DFT results

CsInO2 (R-3m) | HSEsol | calculated band gap: 3.51 eV
Y<sub>3</sub>ONS<sub>2</sub> (C2/m, no. 12) | r²SCAN (remark: without LO-TO splitting) | highest zone-center phonon: 627 cm⁻¹
ordered Sn<sub>0.5</sub>Ge<sub>0.5</sub>Se<sub>2</sub> (C2/m, no. 12) | optB88-vdW | lowest optical phonon at the zone centre (negative if imaginary): 58.13 cm⁻¹
post-perovskite MgGeO<sub>3</sub> (Cmcm, no. 63) | SCAN | onset of strong absorption (10 per μm): 5.123 eV | reflectance at 589 nm: 10.05 % | refractive index at 589 nm: 1.929 | extinction coefficient at 589 nm: 0.000 | refractive index at 193 nm: 2.207 | extinction coefficient at 193 nm: 0.281; vs observed: MgGeO3 (phase not stated): refractive index = 1.755 (at 589 nm, middle principal value)